Calculated properties

## hexagonal SrPd2Cu3 (space group P6/mmm, no. 191)
DFT (r2SCAN) results
permittivity at 633 nm (ε1): -5.3
permittivity at 633 nm (ε2): 12

## hexagonal potassium disulfide (K2S2) (space group P-62m, no. 189)
r²SCAN+rVV10 results
distance to the next valence band: 0.00 eV

## monoclinic CsAlS2 (space group C2/c, no. 15), +2.4% uniaxial strain along [010]
DFT (PBEsol) results
energy relative to the unstrained cell: 0.954 meV/atom
uniaxial stress, positive in tension: 0.416 GPa

## tetragonal Cu2TlGaS4 (space group I-4, no. 82)
DFT (r2SCAN) results
lowest optical phonon at the zone centre (negative if imaginary): 66.49 cm⁻¹

## orthorhombic cesium calcium iodide
r²SCAN+rVV10 results
distance to the next valence band: 0.00 eV

## orthorhombic FrFeVF6 (space group Imma, no. 74)
r²SCAN+U results
energy of formation: -3.00 eV per atom

## tetragonal antimony trifluoride (SbF3) (space group P4/nmm, no. 129)
r²SCAN+rVV10 results
electron mass (in the ab plane): 0.88 m_e
electron mass (along c): 8.8 m_e

## triclinic BaAg2GeSeS3 (space group P1, no. 1)
r²SCAN and r²SCAN+rVV10 results
highest polar longitudinal frequency: 407 cm-1

## orthorhombic Sc2Zn3Al3 (space group Pmmm, no. 47)
DFT (r2SCAN) results
shear modulus: 65.9 GPa
Young's modulus: 159 GPa
Poisson ratio: 0.20
density: 4.57 g/cm³
hydrostatic bulk modulus: 89.0 GPa
universal anisotropy index: 0.23

## Y2NbIr4Si3 (space group P-4m2)
DFT (r2SCAN) results
mean Bader basin volume (Y): 14.5 Å³
mean Bader basin volume (Nb): 14.0 Å³
mean Bader basin volume (Ir): 23.6 Å³
mean Bader basin volume (Si): 11.9 Å³

## BaNd2CuO5 (space group P4/mbm)
DFT (r2SCAN) results
remark: without LO-TO splitting
top optical phonon: 650 cm⁻¹

## AlB3As4 (space group R3m), at 10 GPa
HSE12 results
remark: doubtful
calculated band gap: 0.51 eV

## tetragonal FeCo2 (space group I4/mmm, no. 139)
DFT (r2SCAN) results
ratio of the second-greatest to the greatest of the three principal plasma energies: 1
share of sunlight that a flat surface absorbs: 35 %
transmittance of daylight through a film 200 nm thick: 0.00 %
plasmonic quality −ε1/ε2 at 555 nm: 0.00
reflectance at 555 nm: 47 %
contrast of the reflectance between polarisations at 555 nm: 5 points

## BiGa2O2(AsO4) (space group C2/c)
DFT (r2SCAN) results
nearest neighbours (As–O): 1.80 Å
nearest neighbours (Ga–O): 1.81 Å
nearest neighbours (Bi–O): 2.24 Å

## monoclinic C4H14CuK2N6O8 (space group P2_1/c, no. 14)
r²SCAN+rVV10 results
gap slope with pressure: 5.3 meV/GPa
calculated gap slope with log volume: -0.11 eV
calculated least direct gap slope with log volume: 0.72 eV
hydrostatic bulk modulus: 20.3 GPa

## double perovskite barium magnesium tungstate
GW (G0W0 from r²SCAN) results
calculated least direct gap: 4.85 eV
quasiparticle weight at valence top: 0.76
quasiparticle weight at conduction bottom: 0.81
calculated band gap with spin-orbit coupling: 4.76 eV
calculated least direct gap with spin-orbit coupling: 4.83 eV